Computed values

tetragonal MnFe5In4 (P4/mmm, No. 123) / HSE06 hybrid DFT / density of states within about 0.2 eV of the Fermi energy: 0.351 states/eV per atom / spin polarization near the Fermi level: -38.00 % / largest local spin magnetic moment μ_spin: 3.583 Bohr magnetons
orthorhombic Ru2Ir2Co (Immm, No. 71) / HSE06 hybrid DFT / density of states within about 0.2 eV of the Fermi energy: 0.641 states/eV per atom / spin polarization near the Fermi level: 18.31 % / largest local spin magnetic moment μ_spin: 2.181 Bohr magnetons
rhombohedral AgCuCl6 (R-3, No. 148) / r2SCAN meta-GGA / density of states within about 0.2 eV of the Fermi energy: 0.741 states/eV per atom
rhombohedral BaCrF6 (R-3m, No. 166) / r2SCAN meta-GGA (remark: doubtful: the run may have ended in a false, metastable or unconverged electronic or spin state) / density of states within about 0.2 eV of the Fermi energy: 0.635 states/eV per atom
LuMn2Si2 (I4/mmm) / SCAN+rVV10 / density of states within about 0.2 eV of the Fermi energy: 0.527 states/eV per atom / spin polarization near the Fermi level: -29.87 % / largest local spin magnetic moment μ_spin: 2.443 Bohr magnetons
monoclinic ReMo2Te6 (C2/m, No. 12) / rVV10 / density of states within about 0.2 eV of the Fermi energy: 0.647 states/eV per atom
trigonal NbReSe2Te2 (P3m1, No. 156) / r2SCAN meta-GGA / density of states within about 0.2 eV of the Fermi energy: 0.700 states/eV per atom / spin polarization near the Fermi level: 13.27 % / largest local spin magnetic moment μ_spin: 0.630 Bohr magnetons
TiAl2Si (Cmcm) / LDA (VWN) / density of states within about 0.2 eV of the Fermi energy: 0.321 states/eV per atom
tetragonal Ce2Ir3PdSi4 (P-4m2, No. 115), at 2.5 gigapascals / HSE06 hybrid DFT / density of states within about 0.2 eV of the Fermi energy: 0.438 states/eV per atom / spin polarization near the Fermi level: -4.30 % / largest local spin magnetic moment μ_spin: 0.934 Bohr magnetons
tetragonal Ir5Al4Ge (P4/mmm, No. 123), +2% strain applied along the [110] axis / v2-sregTM / density of states within about 0.2 eV of the Fermi energy: 0.347 states/eV per atom
monoclinic TlKIn2O2 (Cm, No. 8), at 8 gigapascals / r2SCAN meta-GGA / density of states within about 0.2 eV of the Fermi energy: 0.087 states/eV per atom
cubic MgCoIrSn (F-43m, No. 216), +3% equibiaxial strain in (110), other strain components zero / WC / density of states within about 0.2 eV of the Fermi energy: 0.491 states/eV per atom / average electron speed at the Fermi level: 4.059 10⁵ m/s / spin polarization near the Fermi level: 42.82 % / largest local spin magnetic moment μ_spin: 0.476 Bohr magnetons
hexagonal TiNi6Zn (P-6m2, No. 187) / r2SCAN meta-GGA / density of states within about 0.2 eV of the Fermi energy: 0.864 states/eV per atom / spin polarization near the Fermi level: -55.59 % / largest local spin magnetic moment μ_spin: 0.196 Bohr magnetons
cubic Fr2TaCl6 (Fm-3m, No. 225) / BLYP / density of states within about 0.2 eV of the Fermi energy: 1.329 states/eV per atom
W2CGe (R3m) / DFT-LDA / density of states within about 0.2 eV of the Fermi energy: 0.523 states/eV per atom / average electron speed at the Fermi level: 5.170 10⁵ m/s
tetragonal SrAuSn2Ge (I4mm, No. 107) / r2SCAN meta-GGA / density of states within about 0.2 eV of the Fermi energy: 0.235 states/eV per atom
orthorhombic Pt5Cd (Cmmm, No. 65) / HSE06 hybrid DFT / density of states within about 0.2 eV of the Fermi energy: 0.633 states/eV per atom
rhombohedral YGaH6 (R-3m, No. 166), biaxial ε∥ = -1%, (0001) plane / rVV10 / density of states within about 0.2 eV of the Fermi energy: 0.085 states/eV per atom / ΔE vs. the undeformed cell: 1.069 meV atom⁻¹ / half-trace of the in-plane stress tensor (compression negative): -1.722 GPa
tetragonal YIrInGa4 (P4/mmm, No. 123) / AM05+SOC / density of states within about 0.2 eV of the Fermi energy: 0.276 states/eV per atom
cubic HfTaNbCu (F-43m, No. 216), constrained to the HfTaNbIr lattice / GGA-PBEsol / density of states within about 0.2 eV of the Fermi energy: 0.812 states/eV per atom / average electron speed at the Fermi level: 3.665 10⁵ m/s / direction-averaged ωp: 4.842 eV / ρ × λ (directional average): 9.308 10⁻¹⁶ Ω m²
tetragonal Mo2Rh (I4/mmm, No. 139) / HSE06 hybrid DFT / density of states within about 0.2 eV of the Fermi energy: 0.326 states/eV per atom / average electron speed at the Fermi level: 8.331 10⁵ m/s
orthorhombic Sr2GdO4 (Pbam, No. 55), (010) face, film thickness 5.0 Å / GGA-PBEsol / density of states within about 0.2 eV of the Fermi energy: 0.514 states/eV per atom / spin polarization near the Fermi level: 99.66 % / largest local spin magnetic moment μ_spin: 6.622 Bohr magnetons
monoclinic Co2Ag3Al3 (Cm, No. 8), (010) face, film thickness 7.2 Å / HSE06 hybrid DFT / density of states within about 0.2 eV of the Fermi energy: 0.266 states/eV per atom / spin polarization near the Fermi level: -2.56 % / largest local spin magnetic moment μ_spin: 1.990 Bohr magnetons
Ta2WVP4 (P-6m2) / HSE06 hybrid DFT / density of states within about 0.2 eV of the Fermi energy: 0.290 states/eV per atom
CaPtSiGe2 (I4mm), +1.2% biaxial strain in the (110) plane / WC / density of states within about 0.2 eV of the Fermi energy: 0.327 states/eV per atom
orthorhombic ScRh4In3 (Pmmm, No. 47), +3% strain applied along the [010] axis / MS-B86bl / density of states within about 0.2 eV of the Fermi energy: 0.336 states/eV per atom
tetragonal BaPd2SnSb (P4/nmm, No. 129), (100) face, film thickness 7.0 Å / MS-PBEl / density of states within about 0.2 eV of the Fermi energy: 0.639 states/eV per atom
tetragonal RePt3 (I4/mmm, No. 139) / r2SCAN meta-GGA / density of states within about 0.2 eV of the Fermi energy: 0.628 states/eV per atom / average electron speed at the Fermi level: 5.466 10⁵ m/s / direction-averaged ωp: 5.962 eV / in-plane Drude plasma frequency: 6.774 eV / c-axis unscreened plasma energy: 3.853 eV / ρ × λ (directional average): 8.207 10⁻¹⁶ Ω m²
tetragonal RuPt4Pd3 (I4/mmm, No. 139), (100) face, film thickness 3.9 Å / r2SCAN meta-GGA / density of states within about 0.2 eV of the Fermi energy: 1.591 states/eV per atom
tetragonal Hf3TiC2N2 (P4/mmm, No. 123) / GGA-PBEsol / density of states within about 0.2 eV of the Fermi energy: 0.256 states/eV per atom / G_VRH: 195.9 GPa / VRH-averaged elastic modulus E: 472.1 GPa / C11: 527.9 GPa / C12: 172.2 GPa / C13: 112.0 GPa
orthorhombic V3Mo (Cmcm, No. 63) / TPSS / density of states within about 0.2 eV of the Fermi energy: 1.349 states/eV per atom
LaPdCuSn2 (P4/nmm) / HSE06 hybrid DFT / density of states within about 0.2 eV of the Fermi energy: 0.336 states/eV per atom